Computed values

crystal, space group, case, functional, remark, result
monoclinic La6As3PS2 (001) surface, C2/m, "top layer La, then S", r2SCAN+rVV10, -, work function 2.91 eV
triclinic Pb4H6Cl10Si4, P-1, -, HSE06+D3(BJ), -, volume 24.7 Å³/atom
"hexagonal Ti(0001)/cubic GaSb(111)B Schottky contact, coincidence cell 3", -, -, r2SCAN+rVV10 with HSE06 band edges, this method failed a lab check: a barrier's change between two metals on one substrate, electron barrier 0.701 eV; hole barrier -0.0865 eV
C16H19OP, P21, -, r2SCAN+rVV10, -, energy above hull 114 meV/atom; cohesive energy 4.84 eV/atom; density 1.28 g/cm³
Mn(NH3)2I2, C2/m, -, r2SCAN + spin-orbit coupling, -, magnetic anisotropy constant 0.41 MJ/m³; magnetic anisotropy energy 0.42 meV per magnetic atom
Sr3Th3NpN8, R-3m, -, r²SCAN, -, "sizes of spin moments (with spin-orbit coupling, Np) 1.04 μB"
orthorhombic Nb5RuSiGe, Pmm2, "m/n superlattice, m = 1, n = 1", MS-B86bl, doubtful: it includes the strain energy of another functional's geometry, formation energy -0.45 eV/atom
Zr2Ir3Si4, Cmce, -, r²SCAN, -, states at Fermi level with spin-orbit coupling 0.28 per eV per atom; cohesive energy with spin-orbit coupling 6.41 eV/atom